[v2-sregTM] Na₄HF₃ [Pm-3m], Ca atom occupying a Na lattice site (CaNa) (next to 4 F and 2 H), substitution level 1/16 (remark: doubtful): total spin moment per cell = 0.004 Bohr magnetons, maximum local spin moment = 0.000 Bohr magnetons
[r2SCAN+rVV10] Pb₂FeTaO₆ (lead ferrotantalate) [Amm2], neutral Pb vacancy (VPb), cell size N_atoms = 30 (remark: not the ground state): total spin moment per cell = 13 Bohr magnetons, maximum local spin moment = 3.912 Bohr magnetons
[PBEsol] MnGa₂O₄ (manganese gallium oxide) [I-4], neutral Ga vacancy (VGa) (site 1 of 2), cell size N_atoms = 35: total spin moment per cell = 22 Bohr magnetons, maximum local spin moment = 4.068 Bohr magnetons
[HSE12s] ReAgF₆ [R-3], Mn atom occupying a Re lattice site (MnRe), substitution level 1/4: total spin moment per cell = 8 Bohr magnetons, maximum local spin moment = 2.809 Bohr magnetons
[HSE06] NbMnPt₁₄ [P4/mmm], neutral Pt vacancy (VPt) (site 3 of 5), cell size N_atoms = 32 (remark: doubtful): total spin moment per cell = 16.68 Bohr magnetons
[r2SCAN+rVV10] Rb₃BiF₆ [R3], neutral F vacancy (VF) (site 2 of 2), cell size N_atoms = 30: total spin moment per cell = 1 Bohr magnetons, maximum local spin moment = 0.159 Bohr magnetons
[r2SCAN] Na₃VO₃S [R3c], N atom occupying a S lattice site (N_S), substitution level 1/4: total spin moment per cell = 0.999 Bohr magnetons
[r2SCAN] FeZrF6 [Fm-3m], neutral Zr vacancy, 32-atom cell (remark: doubtful: the smearing may have much effect on the result): total spin moment per cell = 19.44 Bohr magnetons, maximum local spin moment = 4.089 Bohr magnetons
[LDA] RbNbOBr4 [C2], Ba substituting for Rb, 1 in 4: total spin moment per cell = 0.957 Bohr magnetons, maximum local spin moment = 0.358 Bohr magnetons
[PBEsol] CsLi₂H₆N₃ [Cmcm], Ge atom occupying a N lattice site (GeN) (5-fold site), substitution level 1/12: total spin moment per cell = 1 Bohr magnetons
[rVV10] CuAsF₅ [C2/c]: total spin moment per cell = 4 Bohr magnetons, maximum local spin moment = 0.730 Bohr magnetons
[r2SCAN] FeSi-type PtAl, Mn atom occupying a Pt lattice site (MnPt), 3.12% Mn doping (remark: doubtful): total spin moment per cell = 4.2 Bohr magnetons
[r2SCAN+D3(BJ)-ATM] zinc-blende cadmium(II) selenide, Zr atom occupying a Cd lattice site (ZrCd), substitution level 1/16 (remark: doubtful: the moment doesn't fit the electron count, so bands are partly filled on this k-mesh): total spin moment per cell = 1.83 Bohr magnetons, maximum local spin moment = 0.962 Bohr magnetons